DFT results

- In (space group I4/mmm): SevenNet-0 (machine-learned potential) (remark: doubtful) volume of the conventional unit cell 55.32 Å³, number of atoms in the cell 2
- rhombohedral ordered LiMg0.5Zn0.5Cl3 (space group #146): r2SCAN meta-GGA volume of the conventional unit cell (hexagonal axes, 30 atoms) 585.3 Å³
- tetragonal Ba4SbTe2Br (space group #139): DFT (PBEsol) volume of the conventional unit cell 657.1 Å³, number of atoms in the cell 16
- orthorhombic KSnS2Cl (space group #62): r2SCAN meta-GGA volume of the conventional unit cell (20 atoms) 500.0 Å³
- orthorhombic CsLi2As (cesium lithium arsenide) (space group #59): r2SCAN+rVV10 volume of the conventional unit cell 211.0 Å³, number of atoms in the cell 8
- triclinic AgInCl3Br (space group #1): DFT (PBEsol) volume of the conventional unit cell (Z = 1) 188.1 Å³
- rhombohedral Sr3MgIrO6 (strontium magnesium iridium oxide) (space group #167): MACE-MPA-0 (machine-learned potential) volume of the conventional unit cell (hexagonal axes) 924.0 Å³, number of atoms in the cell 66
- rhombohedral Sb2Te3: DFT-LDA volume of the conventional unit cell (hexagonal axes) 470.1 Å³, number of atoms in the cell 15
- monoclinic Sn4P5 (tin phosphide) (space group #12): SevenNet-l3i5 (machine-learned potential) (remark: doubtful: it relaxed to a cell whose proportions differ from the given one's by over 8%) volume of the conventional unit cell (Z = 2) 426.4 Å³
- rhombohedral Sc4PtAu3Sn3Sb (space group #160): r2SCAN+rVV10 volume of the conventional unit cell (hexagonal axes) 792.7 Å³, number of formula units Z 3
- rhombohedral NaNbCl6 (sodium niobium chloride) (space group #146): r2SCAN+rVV10 volume of the conventional unit cell (hexagonal axes) 631.9 Å³, number of formula units Z 3, volume per atom 26.33 Å³
- monoclinic ordered Sr0.5Ca0.5S2 (space group #13): HSE06 hybrid DFT volume of the conventional unit cell 298.5 Å³, number of atoms in the cell 12
- rhombohedral CrVF6 (chromium vanadium fluoride) (space group #148): r2SCAN+rVV10 volume of the conventional unit cell (hexagonal axes, Z = 3) 276.7 Å³, volume per atom 11.53 Å³
- D03 Cu3Al: EAM (force field) volume of the conventional unit cell 211.5 Å³, number of formula units Z 4
- tetragonal Ti2AgCu intermetallic (space group #99): PET-OMAD-S (machine-learned potential) volume of the conventional unit cell 60.47 Å³, number of atoms in the cell 4
- CsCl-type CsBr: PET-OMAD-S (machine-learned potential) volume of the conventional unit cell (Z = 1) 76.12 Å³, volume per atom 38.06 Å³
- Sc2AlSi2 (space group Immm): MACE-MPA-0 (machine-learned potential) volume of the conventional unit cell (Z = 2) 175.4 Å³
- triclinic BaBO3 (space group #1): DFT (PBEsol) volume of the conventional unit cell 154.7 Å³, number of atoms in the cell 10
- orthorhombic LaEuRu6B4 (lanthanum europium ruthenium boride) (space group #47): r2SCAN meta-GGA volume of the conventional unit cell 161.2 Å³, number of formula units Z 1, volume per atom 13.43 Å³
- hexagonal HfRuGe (hafnium ruthenium germanide) (space group #187): HSE06 hybrid DFT volume of the conventional unit cell 49.38 Å³, number of atoms in the cell 3
- tetragonal Ta3W2Mo intermetallic (space group #123): MACE-MPA-0 (machine-learned potential) volume of the conventional unit cell 102.1 Å³, number of formula units Z 1
- orthorhombic Mn3Sn2 intermetallic (space group #62): r2SCAN meta-GGA volume of the conventional unit cell 371.4 Å³, number of formula units Z 4, volume per atom 18.57 Å³
- CaC2-I (space group #139): MACE-MPA-0 (machine-learned potential) volume of the conventional unit cell 98.18 Å³, number of atoms in the cell 6, volume per atom 16.36 Å³
- trigonal InAl2BP4 (space group #156): PBEsol+D3(BJ) volume of the conventional unit cell (Z = 1) 151.3 Å³